SiGe (space group P-3m1) by DFT-LDA => cell volume 167.3 Å³, number of atoms in the cell 8
LaRh2Ge2 (space group I4/mmm) by r²SCAN => unit cell volume (Z = 2) 186.8 Å³
PClF2 (space group P-1) by r2SCAN+D4 => unit cell volume 177.9 Å³, number of formula units Z 2
Si5Ge3Sn2 (space group Cm) by GFN1-xTB (tight binding) => conventional cell volume 483.9 Å³, number of atoms in the cell 20, volume per atom 24.20 Å³
FeB (iron monoboride) (space group I4_1/amd) by GGA-PBE => unit cell volume 128.1 Å³, number of formula units Z 8
KAgReBrCl5 (space group P1) by r²SCAN => unit cell volume 262.4 Å³, number of formula units Z 1
ZrNi4Sn (space group F-43m) by PET-OMat-S (machine-learned potential) => conventional cell volume (24 atoms) 331.3 Å³, volume per atom 13.80 Å³
AlB2-type tantalum diboride (space group P6/mmm) by rSCAN => unit cell volume 27.33 Å³, number of atoms in the cell 3